{"formula": "Cu6LaP2", "sg": "P4/mmm", "xc": "r²SCAN", "remark": "metallic, and in good metals electrons carry most of the heat", "bulk over shear modulus": 2.66, "longitudinal sound speed [km/s]": 4.82, "transverse sound speed [km/s]": 2.41, "mean sound speed [km/s]": 2.71, "Debye temperature [K]": 329, "minimum lattice thermal conductivity [W/(m K)]": 0.90}
{"formula": "Mn4Co2CaO12", "sg": "P1", "xc": "r2SCAN+U+rVV10", "bulk over shear modulus": 1.66, "longitudinal sound speed [km/s]": 6.03, "transverse sound speed [km/s]": 3.49, "mean sound speed [km/s]": 3.87, "Debye temperature [K]": 521, "minimum lattice thermal conductivity [W/(m K)]": 1.5}
{"formula": "Y2GeO5", "sg": "P21/c", "xc": "r²SCAN", "bulk over shear modulus": 2.51, "longitudinal sound speed [km/s]": 6.08, "transverse sound speed [km/s]": 3.10, "mean sound speed [km/s]": 3.47, "Debye temperature [K]": 435, "minimum lattice thermal conductivity [W/(m K)]": 1.2}
{"formula": "TaZr3S8", "sg": "R-3m", "xc": "r2SCAN+rVV10", "remark": "metallic, and in good metals electrons carry most of the heat", "bulk over shear modulus": 1.80, "longitudinal sound speed [km/s]": 3.99, "transverse sound speed [km/s]": 2.25, "mean sound speed [km/s]": 2.50, "Debye temperature [K]": 265, "minimum lattice thermal conductivity [W/(m K)]": 0.60}
{"formula": "TiW2Ir9", "sg": "P4/mmm", "xc": "r²SCAN", "remark": "metallic, and in good metals electrons carry most of the heat", "bulk over shear modulus": 1.53, "longitudinal sound speed [km/s]": 5.67, "transverse sound speed [km/s]": 3.35, "mean sound speed [km/s]": 3.71, "Debye temperature [K]": 454, "minimum lattice thermal conductivity [W/(m K)]": 1.2}
{"formula": "In4CuLa5", "sg": "P4/mmm", "xc": "r²SCAN", "remark": "metallic, and in good metals electrons carry most of the heat", "bulk over shear modulus": 2.20, "longitudinal sound speed [km/s]": 3.40, "transverse sound speed [km/s]": 1.81, "mean sound speed [km/s]": 2.02, "Debye temperature [K]": 195, "minimum lattice thermal conductivity [W/(m K)]": 0.41}
{"formula": "HgTiO3", "sg": "R-3c", "xc": "r²SCAN", "bulk over shear modulus": 2.35, "longitudinal sound speed [km/s]": 6.11, "transverse sound speed [km/s]": 3.18, "mean sound speed [km/s]": 3.56, "Debye temperature [K]": 471, "minimum lattice thermal conductivity [W/(m K)]": 1.4}
{"formula": "Bi2La3Se", "sg": "P-3m1", "xc": "r2SCAN+rVV10", "remark": "metallic, and in good metals electrons carry most of the heat", "bulk over shear modulus": 1.78, "longitudinal sound speed [km/s]": 3.70, "transverse sound speed [km/s]": 2.10, "mean sound speed [km/s]": 2.33, "Debye temperature [K]": 216, "minimum lattice thermal conductivity [W/(m K)]": 0.42}
{"formula": "In3Co2La3", "sg": "C2/m", "xc": "r²SCAN", "remark": "metallic, and in good metals electrons carry most of the heat", "bulk over shear modulus": 2.87, "longitudinal sound speed [km/s]": 3.41, "transverse sound speed [km/s]": 1.67, "mean sound speed [km/s]": 1.87, "Debye temperature [K]": 192, "minimum lattice thermal conductivity [W/(m K)]": 0.45}
{"formula": "V2MnTe6", "sg": "C2/m", "xc": "r2SCAN+rVV10", "remark": "metallic, and in good metals electrons carry most of the heat", "bulk over shear modulus": 2.00, "longitudinal sound speed [km/s]": 2.99, "transverse sound speed [km/s]": 1.64, "mean sound speed [km/s]": 1.83, "Debye temperature [K]": 183, "minimum lattice thermal conductivity [W/(m K)]": 0.40}
{"formula": "SnAgDy", "sg": "P63mc", "xc": "r²SCAN", "remark": "metallic, and in good metals electrons carry most of the heat", "bulk over shear modulus": 1.72, "longitudinal sound speed [km/s]": 3.93, "transverse sound speed [km/s]": 2.25, "mean sound speed [km/s]": 2.50, "Debye temperature [K]": 259, "minimum lattice thermal conductivity [W/(m K)]": 0.57}
{"formula": "Ca3MnFe2O8", "sg": "P21", "xc": "r2SCAN+U", "bulk over shear modulus": 2.17, "longitudinal sound speed [km/s]": 7.68, "transverse sound speed [km/s]": 4.11, "mean sound speed [km/s]": 4.59, "Debye temperature [K]": 602, "minimum lattice thermal conductivity [W/(m K)]": 1.7}